Simulation summary

Formula, Space group, Method, Chroma in the L*a*b* color space, L* value, red–green coordinate a*, Yellowness (b*), Flat-surface solar absorptance [%], Luminous transmittance in daylight (10 nm film) [%]
trigonal VFe3Si2, #164, r2SCAN, 3, 79, 1, -3, 46, 13